rhombohedral NaZn4P3 (R-3m) | hybrid DFT (HSE06) | calculated band gap 1.2 eV
cubic Cu6SnMoS8 (F-43m), at 4 GPa | DFT (PBEsol) | CBM effective mass 0.17 m₀
monoclinic AgSb (C2/m) | DFT (r2SCAN) | average Ag Bader charge 0.02 e | average Sb Bader charge -0.02 e
tetragonal K4AgBr5 (I4) | r2SCAN+rVV10 | K 3p electron count per atom (filled states) 6.0 | potassium 3p band centre (filled states only, valence band top at zero) -12.36 eV | Ag 4d electron count per atom (filled states) 10 | silver 4d band centre (filled states only, valence band top at zero) -1.69 eV | Br 4p electron count per atom (filled states) 5.7 | bromine 4p band centre (filled states only, valence band top at zero) -1.59 eV
tetragonal Lu2Ru (I4/mcm) | DFT (r2SCAN) | shear modulus 35 GPa | Young modulus 93 GPa
tetragonal SrZn2GaSi (I4mm), +2.4% uniaxial strain along [100] | DFT (r2SCAN) | c 10.62 Å | density 5.324 g/cm^3 | nearest-neighbor distance averaged over all atoms 2.673 Å | shortest Ga–neighbor distance in the first coordination shell 2.480 Å | maximum distance from Ga to its first-shell neighbors 2.610 Å | mean strain normal to the load axis -0.465 %
LT-TiPtGe, (100)-oriented surface, terminated by a half-occupied layer of Pt, with TiGe beneath, from the bulk band edges | hybrid DFT (HSE06) | conduction band minimum below the vacuum level 3.3 eV
orthorhombic Fr2Te (Pnma) | r2SCAN+rVV10 | density 6.11 g/cm^3 | energy above the convex hull of competing phases -126 meV per atom
orthorhombic Re2O3(PO4)2 (Pnma) | DFT (r2SCAN) | electron effective mass along the a axis 2.4 m₀ | electron effective mass along b 3.0 m₀ | electron effective mass along the c axis 10 m₀
monoclinic Rb2PbHfTe4 (P2/m) | r2SCAN+rVV10 | CBM effective mass 0.51 m₀
orthorhombic Nb6NiC4 (Cmcm) | DFT (r2SCAN) | V/N 13 Å³ per atom
orthorhombic Zn2CoBr6 (Ibam) | r2SCAN+U+rVV10 | NN Zn–Br separation 2.40 Å | NN Co–Br separation 2.42 Å
SrTiO3/BaTiO3, strained to NdScO3 (001) | a dielectric-dependent hybrid+SOC | valence band offset (first layer relative to the second layer) 0.000 eV | calculated energy gap of the first layer 3.332 eV | calculated energy gap of the second layer 3.153 eV; vs observed: the interface of SrTiO3 with BaTiO3: valence band offset = 0 eV (in size)
monoclinic Ag5Al6 (C2/m) | DFT (r2SCAN) | heat of formation 0.0 eV/atom
cubic MnTe (F-43m), (100)-oriented surface | r2SCAN+rVV10 | surface formation energy 0.5 J m⁻²
monoclinic NiS6F2 (C2/m) | r2SCAN+rVV10 and r2SCAN | Frohlich constant for electrons 0.982 | e⁻ polaron binding energy 25 meV | e⁻ polaron eff. mass 1.5 m₀ | mean polar LO phonon energy 26 meV
rhombohedral La3Rh2Ir7 (R-3m) | DFT (r2SCAN) | La 5d partial density of states at the Fermi level per eV per La atom 0.30 | La 4f partial density of states at the Fermi level per eV per La atom 0.064 | Rh 4d partial density of states at the Fermi level per eV per Rh atom 1.00 | Ir 5d partial density of states at the Fermi level per eV per Ir atom 0.92
tetragonal Mg4PdPt15 (P4/mmm) | DFT (r2SCAN) | NN Mg–Pt separation 2.77 Å | NN Pd–Pt separation 2.77 Å | nearest-neighbour spacing d(Pt–Pt) 2.77 Å
ferroelectric LiTaO3 (R3c), V substituting for Ta, 1 in 14 | PBEsol+U | calculated largest spacing between adjacent energy levels near the Fermi level 3.171 eV | calculated HOMO-LUMO energy gap ΔEHL 3.171 eV; vs observed: undoped LiTaO3 (R3c): band gap = 4.7 eV
MoWSe3Te (P3m1) | rVV10 | softest optical mode frequency at q = 0 (negative if unstable) 21.88 cm-1
amorphous GeSiTeSe (atomic ratio Ge:Si:Te:Se = 36:27:21:16) | r2SCAN with HSE06's shift (remark: a learned potential made the glass; this method failed a lab check: Tauc gap, between like materials) | calculated Tauc gap 0.766 eV
orthorhombic Ag2BiO3 (Pnn2) | r2SCAN+SOC (remark: The undoped crystal's own electrons and holes change the coefficient by 10 μV/K or more up to 10¹⁹ per cm³ at 900 K, and the second set's often at heavier doping and lower temperature too. Those values hang on the gap, and on giving electrons and holes the same relaxation time. r2SCAN usually makes a gap too narrow. HSE06 gives these bands a gap of 1.50 eV) | thermoelectric power of the undoped crystal parallel to the a axis at 600 K 239 uV/K | thermoelectric power of the undoped crystal parallel to the a axis at 900 K 169 uV/K | thermopower S (undoped, b direction, 600 K) 301 uV/K | thermopower S (undoped, b direction, 900 K) 254 uV/K | c-axis Seebeck coefficient αc (undoped, T = 600 K) 450 uV/K | c-axis Seebeck coefficient αc (undoped, T = 900 K) 276 uV/K
tetragonal Y2Pt9Ge (P4/mmm) | DFT (r2SCAN) | average imaginary part of the interband relative permittivity (800–2500 nm) 34
orthorhombic KGe3P3 (Pmc21) | DFT (r2SCAN) | bulk elastic modulus 29 GPa
Hf2SnC MAX phase, C 1s photoelectron line, reference: graphite, in space group 194 | DFT (r2SCAN) | EB referred to the Fermi level 282.48 eV | XPS chemical shift -1.92 eV | initial-state component of the XPS chemical shift -0.77 eV | final-state relaxation component of ΔBE -1.15 eV
tetragonal Ba2Pt4AgSn3 (P-4m2) | DFT (r2SCAN) | L* 78 | redness (a*) 1 | CIELAB yellow-blue coordinate b* 13 | C* 13
Y3Rh9Sn3P2 (P-62m) | DFT (r2SCAN) | mean Y Bader volume 13.9 Å3 | mean Rh Bader volume 18.3 Å3 | mean Sn Bader volume 17.3 Å3 | mean P Bader volume 13.7 Å3
NbVO5 (P21/m) | MS1 (remark: doubtful) | CBM effective mass 1.17 m₀
orthorhombic ZrPt6Zn5 (Cmmm) | DFT (r2SCAN) | small-sphere absorption in water over the 400–700 nm range 13 μm²/μm³ | small-sphere absorption in water over the 700–1350 nm range 5.0 μm²/μm³
Si (001) covered by Nb3Ir | DFT (r2SCAN) | interfacial energy γ 0.09 J m⁻²
Y1.25In0.75O3 (Ia-3), random alloy | hybrid DFT (HSE06) | bandgap calculated with spin–orbit coupling (SOC) 4.17 eV | calculated Eg^dir 4.28 eV | calculated bowing constant of the band gap 1.71 eV
cubic NpTe (Pm-3m) | r2SCAN+rVV10 | saturation magnetization 1.03 T | spin polarization at the Fermi level 52 %